Calculated properties

SnGe4Pb [I-4m2, #119]
functional: LAK
average DOS within approximately ±0.2 eV of the Fermi level: 0.064 states/eV per atom

PtSnO2 [R-3m, #166]
functional: DFT-PBEsol
average DOS within approximately ±0.2 eV of the Fermi level: 0.409 states/eV per atom
avg. Fermi velocity vF: 4.708 10⁵ m/s

TiMoN [I41md, #109]
functional: DFT-PBEsol
average DOS within approximately ±0.2 eV of the Fermi level: 0.819 states/eV per atom
Voigt–Reuss–Hill shear modulus: 89.77 GPa
Hill-averaged Young's modulus: 233.6 GPa
elastic stiffness constant C11: 451.4 GPa
elastic stiffness constant C12: 209.5 GPa
elastic stiffness constant C13: 135.0 GPa

Ta2Mo3 [R-3m]
functional: DFT-r2SCAN
average DOS within approximately ±0.2 eV of the Fermi level: 0.440 states/eV per atom
Voigt–Reuss–Hill shear modulus: 103.2 GPa
Hill-averaged Young's modulus: 271.8 GPa
elastic stiffness constant C11: 381.5 GPa
elastic stiffness constant C12: 173.2 GPa
elastic stiffness constant C13: 196.0 GPa

CuAl3 [I4/mmm, #139]
functional: vdW-DF-cx
average DOS within approximately ±0.2 eV of the Fermi level: 0.335 states/eV per atom
avg. Fermi velocity vF: 12.79 10⁵ m/s

TiAl3-type TaGa3
functional: DFT-r2SCAN
average DOS within approximately ±0.2 eV of the Fermi level: 0.155 states/eV per atom
avg. Fermi velocity vF: 3.853 10⁵ m/s
direction-averaged resistivity scaling figure of merit (ρ0λ): 43.17 10⁻¹⁶ Ω m²
ρ0λ within the basal plane: 48.34 10⁻¹⁶ Ω m²
bulk resistivity × MFP, c direction: 35.56 10⁻¹⁶ Ω m²

CaCuO2 [P4/mmm], at 10 GPa
functional: DFT-PBEsol
average DOS within approximately ±0.2 eV of the Fermi level: 0.170 states/eV per atom
avg. Fermi velocity vF: 6.801 10⁵ m/s
polarization-averaged intraband plasma energy: 4.521 eV
unscreened plasma energy in the basal plane: 5.513 eV
Drude ħω_p (c-axis component): 0.734 eV
direction-averaged resistivity scaling figure of merit (ρ0λ): 17.26 10⁻¹⁶ Ω m²

gamma-CuTi-type ZrAg, at 12 GPa
functional: DFT (LDA)
average DOS within approximately ±0.2 eV of the Fermi level: 0.522 states/eV per atom
avg. Fermi velocity vF: 5.342 10⁵ m/s